barium nickel protactinium oxide Ba2NiPaO6 (Fm-3m); r2SCAN; magnetic Curie temperature 274 K; TMF 347 K; ΘCW 347 K
CaCo(SeO4)2 (R-3); r²SCAN+U; magnetic Curie temperature 1.0 K; TMF 1.6 K; ΘCW 1.6 K; magnon energy bandwidth 0.40 meV; magnon stiffness 0.89 meV Å²; exchange stiffness A 0.01 pJ/m
barium copper chromium sulfide BaCuCrS3 (Cmcm); r2SCAN; magnetic Curie temperature 96 K; TMF 162 K; ΘCW 162 K; magnon energy bandwidth 55 meV; magnon stiffness 72 meV Å²; exchange stiffness A 0.71 pJ/m
Ti2CoCu (Fm-3m); r2SCAN; magnetic Curie temperature 454 K; TMF 510 K; ΘCW 510 K; magnon energy bandwidth 192 meV
Ti-Fe-Ga compound Ti5Fe4Ga (P4/mmm); r2SCAN; magnetic Curie temperature 985 K; TMF 1300 K; ΘCW 1250 K
rubidium rhenium chloride RbReCl6 (R-3); r2SCAN; magnetic Curie temperature 192 K; TMF 262 K; ΘCW 262 K; magnon energy bandwidth 129 meV
6H-BaRuO3 (P63/mmc); r2SCAN; magnetic Curie temperature 266 K; TMF 617 K; ΘCW 615 K; magnon energy bandwidth 498 meV [observed: BaRuO3 (perovskite): Curie temperature = 50 K]
Mn(CO3)2 (P21/c); r²SCAN+U; magnetic Curie temperature 17 K; TMF 31 K; ΘCW 31 K; magnon energy bandwidth 12 meV; magnon stiffness 11 meV Å²; exchange stiffness A 0.14 pJ/m
zinc nickel manganese fluoride ZnNiMnF6 (P-31c); r²SCAN+U; magnetic Curie temperature 55 K; TMF 77 K; ΘCW -56 K; magnon energy bandwidth 20 meV; magnon stiffness 61 meV Å²; exchange stiffness A 0.69 pJ/m
SrIrO3 (C2/c); r2SCAN; magnetic Curie temperature 275 K; TMF 428 K; ΘCW 428 K; magnon energy bandwidth 626 meV
copper ruthenium oxide CuRuO3 (Im-3); r2SCAN; magnetic Curie temperature 314 K; TMF 491 K; ΘCW 165 K; magnon energy bandwidth 418 meV
Ni-Ir compound NiIr3 (Cmmm); r2SCAN; magnetic Curie temperature 447 K; TMF 578 K; ΘCW 529 K; magnon energy bandwidth 689 meV
B2 VRu (Pm-3m); r2SCAN; magnetic Curie temperature 467 K; TMF 531 K; ΘCW 531 K; magnon energy bandwidth 699 meV
Cs3Cr2Br7 (I4/mmm); r2SCAN; magnetic Curie temperature 400 K; TMF 720 K; ΘCW 720 K; magnon energy bandwidth 182 meV
PdF3 (R-3c); r2SCAN; magnetic Curie temperature 325 K; TMF 498 K; ΘCW 498 K; magnon energy bandwidth 649 meV [observed: PdF3 (LiSbF6 type, R-3): Curie-Weiss temperature = 13 K; PdF3 (R-3): Curie temperature = 10 K]
WO(PO4) (P212121); r²SCAN+U; magnetic Curie temperature 34 K; TMF 146 K; ΘCW 146 K; magnon energy bandwidth 151 meV
Sr2YIrO6 (Fm-3m); r2SCAN; magnetic Curie temperature 215 K; TMF 302 K; ΘCW 302 K; magnon energy bandwidth 133 meV
vanadium gold gallium nitride V4AuGaN2 (P-6m2); r2SCAN; magnetic Curie temperature 172 K; TMF 283 K; ΘCW -630 K; magnon energy bandwidth 230 meV
cesium sodium titanium fluoride Cs2NaTi3F12 (R-3m); r²SCAN+U; magnetic Curie temperature 3.7 K; TMF 9.5 K; ΘCW 9.5 K; magnon energy bandwidth 7.5 meV
potassium sodium mercury fluoride KNa2HgF6 (R3); r2SCAN; magnetic Curie temperature 19 K; TMF 24 K; ΘCW 24 K; magnon energy bandwidth 17 meV
Nb2Co3Ga (P63/mmc); r2SCAN; magnetic Curie temperature 983 K; TMF 1590 K; ΘCW 1590 K; magnon energy bandwidth 597 meV
V6MnGa (Pm-3); r2SCAN; magnetic Curie temperature 412 K; TMF 558 K; magnon energy bandwidth 328 meV
MnRhGeO6 (P42nm); r²SCAN+U; magnetic Curie temperature 145 K; TMF 233 K; ΘCW -145 K; magnon energy bandwidth 138 meV; magnon stiffness 239 meV Å²; exchange stiffness A 2.2 pJ/m
strontium zinc platinum oxide Sr2ZnPtO6 (R-3); r2SCAN; magnetic Curie temperature 157 K; TMF 217 K; ΘCW 217 K; magnon energy bandwidth 92 meV
rubidium manganese oxide Rb2MnO4 (Pnma); r²SCAN+U; magnetic Curie temperature 2.0 K; TMF 3.6 K; ΘCW 3.6 K; magnon energy bandwidth 5.3 meV; magnon stiffness 4.2 meV Å²; exchange stiffness A 0.01 pJ/m
potassium lithium ruthenium chloride KLiRuCl6 (P-31c); r²SCAN+rVV10; magnetic Curie temperature 12 K; TMF 16 K; ΘCW 16 K; magnon energy bandwidth 6.0 meV; magnon stiffness 27 meV Å²; exchange stiffness A 0.10 pJ/m
cubic perovskite SrNiO3; r2SCAN; magnetic Curie temperature 683 K; TMF 933 K; ΘCW 933 K; magnon energy bandwidth 1300 meV